G0W0 from r2SCAN (with r2SCAN's spin-orbit coupling added) run on CaCdO2 (#51) finished: calculated lowest direct energy gap at the G0W0 level including spin–orbit interaction = 3.37 eV, calculated difference between the direct and fundamental band gaps (G0W0+SOC) = 0.84 eV
G0W0 from r2SCAN (with r2SCAN's spin-orbit coupling added) run on Mg2CdS3 (Cmc21) finished: calculated lowest direct energy gap at the G0W0 level including spin–orbit interaction = 4.43 eV, calculated difference between the direct and fundamental band gaps (G0W0+SOC) = 0.00 eV